First-principles data

Q: What does a hydrogen-like model (on r2SCAN's band mass) give for Sr on Na's site in alpha-NaAlO2 (space group R-3m) (remark: a hydrogen-like estimate)?
A: The position of the defect's donor level below E_CBM is 0.09 eV and the depth of the defect's deepest level from the nearer band edge is 0.09 eV.